DFT results

Crystal & Symmetry & Method & Conventional cell volume [Å³] & Number of formula units Z & Volume per atom [Å³] \\
\hline
CaPu(PO₄)₂ & C2/m & r²SCAN & 323.0 & 2 & 13.46 \\